First-principles data

When trigonal Pt3Ag2Cu (space group P-3m1) is calculated with HSE12s, the volume of the conventional unit cell is 91.50 Å³ and the number of formula units Z is 1.
We ran DFT (r2SCAN) on hexagonal NbCrMnGaC2 (space group P-6m2) and found that its volume of the conventional unit cell is 140.5 Å³ and its number of formula units Z is 2.
We ran DFT-PBEsol on monoclinic K3In2GaO6 (space group C2/m) and found that its volume of the conventional unit cell (Z = 2) is 326.5 Å³.
When tetragonal NbWC (space group P4/nmm) is calculated with PET-MAD-S 1.6 (machine-learned potential), the volume of the conventional unit cell is 78.42 Å³ and the number of atoms in the cell is 6.
When monoclinic ZrSnPtTe6 (space group Cm) is calculated with optPBE-vdW, the volume of the conventional unit cell is 557.7 Å³ and the number of atoms in the cell is 18.
When trigonal ordered Mg0.5Zn0.5S0.75Te0.25 (space group P3m1) is calculated with PET-OMAD-S (machine-learned potential), the volume of the conventional unit cell (8 atoms) is 184.1 Å³ and the volume per atom is 23.02 Å³.
We ran MACE-MPA-0 (machine-learned potential) on monoclinic potassium hexachlorostannate and found that its volume of the conventional unit cell is 557.8 Å³ and its number of formula units Z is 2.
We ran DFT-PBEsol on CsVN2 (space group Fd-3m) and found that its volume of the conventional unit cell is 569.3 Å³ and its number of formula units Z is 8.
When tetragonal La2Zn5Sn3 (space group P-4m2) is calculated with DFT (r2SCAN), the volume of the conventional unit cell is 228.1 Å³ and the number of formula units Z is 1.
When NaCrGe2O6 (space group C2/c) is calculated with DFT-PBE, the volume of the conventional unit cell (40 atoms) is 476.0 Å³.
We ran DFT (LDA) on alpha-cristobalite silica and found that its volume of the conventional unit cell is 163.9 Å³ and its number of atoms in the cell is 12.
When tetragonal CaPbMo2O8 (space group I-4) is calculated with DFT (LDA), the volume of the conventional unit cell is 316.5 Å³ and the number of formula units Z is 2.
We ran PET-MAD-S 1.6 (machine-learned potential) on trigonal BaYPd2Ga2 (space group P-3m1) and found that its volume of the conventional unit cell is 140.2 Å³ and its number of atoms in the cell is 6.
When FeMoO3 (space group P-31c) is calculated with r²SCAN+U, the volume of the conventional unit cell (20 atoms) is 221.2 Å³ and the volume per atom is 11.06 Å³.
We ran r²SCAN+SOC on tetragonal MoRu3Al2 (space group P4/mmm) and found that its volume of the conventional unit cell is 82.62 Å³ and its number of atoms in the cell is 6.
When orthorhombic PdNiSi2 (space group Pmn21) is calculated with DFT (r2SCAN), the volume of the conventional unit cell is 107.3 Å³ and the number of atoms in the cell is 8.
We ran r²SCAN+D3(BJ) on trigonal NbSSe (space group P3m1) and found that its volume of the conventional unit cell (9 atoms) is 186.1 Å³ and its volume per atom is 20.68 Å³.
We ran DFT (r2SCAN) on tetragonal Mg4MnPd5 (space group P4/mmm) and found that its volume of the conventional unit cell is 155.2 Å³, its number of atoms in the cell is 10 and its volume per atom is 15.52 Å³.
When tetragonal LiSbO2 (space group P4mm) is calculated with MACE-MPA-0+D3(BJ) (machine-learned potential) (remark: doubtful: it relaxed to a cell whose proportions differ from the given one's by over 8%), the volume of the conventional unit cell is 60.36 Å³ and the number of formula units Z is 1.
We ran N12 on tetragonal K2InH5 (space group P4/mmm) and found that its volume of the conventional unit cell is 140.9 Å³ and its number of atoms in the cell is 8.
When hexagonal SbVSe4 (space group P-6m2) is calculated with PBE+D3(BJ), the volume of the conventional unit cell is 133.6 Å³, the number of formula units Z is 1 and the volume per atom is 22.27 Å³.
When orthorhombic Sc5PS4 (space group Immm) is calculated with DFT (r2SCAN), the volume of the conventional unit cell is 358.0 Å³ and the number of formula units Z is 2.
When monoclinic LiCaFeO3 (space group C2) is calculated with DFT-PBEsol (remark: doubtful: it relaxed to a cell whose proportions differ from the given one's by over 8%), the volume of the conventional unit cell (Z = 2) is 131.9 Å³ and the volume per atom is 10.99 Å³.
When trigonal GeSe2 (germanium diselenide) (space group P-3m1) is calculated with vdW-DF-cx, the volume of the conventional unit cell is 67.83 Å³ and the number of formula units Z is 1.